- Mn3GeC (#221): GGA-PBEsol cell volume V 52.53 Å³, number of formula units Z 1, volume per atom 10.51 Å³
- Si2N2O (#36): GGA-PBEsol cell volume V 239.5 Å³, number of formula units Z 4
- Ru7Si4 (#187): GGA-PBE cell volume V 157.7 Å³, number of formula units Z 1
- SnSi5C6 (#156): PET-OMat-S (machine-learned potential) cell volume V (12 atoms) 136.9 Å³
- MgHfIrIn (#216): GGA-PBEsol cell volume V 278.8 Å³, number of atoms in the cell 16
- Hf2TiN3 (#139): GGA-PBE cell volume V (Z = 2) 133.9 Å³, volume per atom 11.16 Å³
- Be5Pd (F-43m): CHGNet 0.3.0 (machine-learned potential) cell volume V 217.0 Å³, number of formula units Z 4
- Nb3Te4 (#12): r²SCAN cell volume V (Z = 2) 348.3 Å³, volume per atom 24.88 Å³
- hcp Ca: LDA cell volume V (2 atoms) 76.60 Å³, volume per atom 38.30 Å³
- TaVSe5 (#6): PBE+D3(BJ) cell volume V 191.6 Å³, number of formula units Z 1
- MoIrAl (Imma): HISS cell volume V (12 atoms) 171.8 Å³
- K2RbBiCl6 (#225): GGA-PBEsol cell volume V 1490 Å³, number of atoms in the cell 40
- InAl3AsSb3 (R3m): HSE cell volume V (hexagonal axes) 694.6 Å³, number of atoms in the cell 24
- BeZn3S4 (#215): GGA-PBEsol cell volume V (8 atoms) 142.8 Å³
- AsNbO4 (P-4m2): MACE-MPA-0 (machine-learned potential) cell volume V (6 atoms) 68.94 Å³
- Ti2HfCN2 (#12): GGA-PBEsol cell volume V (Z = 4) 247.0 Å³